Computed values

Within WC, cubic RhPdZnGa in F4̄3m is found to have a DOS near E_F (about ±0.2 eV) of 0.469 states/eV per atom and a Fermi velocity averaged over the Fermi surface of 5.055 10⁵ m/s.
Within N12, the monoclinic Ca₂AgGaN(001) surface in P2₁/m (d_slab = 7.4 Å) is found to have a DOS near E_F (about ±0.2 eV) of 0.342 states/eV per atom.
monoclinic WSnTe₄ in Cm was studied in rVV10, where its DOS near E_F (about ±0.2 eV) equals 0.590 states/eV per atom.
Within DFT-r2SCAN, LaScOTe2 in P4/nmm is found to have a DOS near E_F (about ±0.2 eV) of 0.237 states/eV per atom.